Simulation summary

Sc<sub>5</sub>NiRu<sub>4</sub> [P4/mmm, No. 123]; DFT (r2SCAN); ε<sub>2</sub>^inter(3 eV) 13; ε<sub>2</sub>^inter(5 eV) 12
Ba<sub>3</sub>V<sub>2</sub>O<sub>8</sub>(01-15) [R-3m]/CuI(110) [F-43m]; r2SCAN+rVV10; work of separation 0.465 J m⁻²; shortest distance across the interface 1.89 Å; interface dipole -0.645 eV
Zr<sub>3</sub>Co<sub>2</sub>Ru [Cmmm, No. 65]; r2SCAN + SOC; orbital moment μ<sub>L</sub> of Co for spins parallel to the c axis 0.051 μ_B
tantala [Pmmn, No. 59], substitutional chromium on the tantalum site (Cr<sub>Ta</sub>), x_Cr = 25%; PBEsol+DMFT; max. long-lived d moment (PM state) 0.997 μ_B; largest instantaneous d-shell magnetic moment 1.796 μ_B
In<sub>2</sub>Ga<sub>2</sub>AlAs<sub>5</sub> [I-4m2, No. 119], +0.8% isotropic strain within the (001) plane; hybrid DFT (HSE06); strain perpendicular to the (001) plane -0.765 %
Li<sub>2</sub>AgRuF<sub>8</sub> [Cmmm, No. 65]; DFT (r2SCAN); spacing between the uppermost valence band and the next one of like spin 0.57 eV
Na<sub>2</sub>BaS<sub>2</sub> [I4/mmm, No. 139]; WC; bulk modulus B<sub>0</sub> 39 GPa
TiPt<sub>3</sub>S<sub>8</sub> [P-3m1, No. 164]; rev-vdW-DF2; ΔE<sub>f</sub> -0.72 eV/atom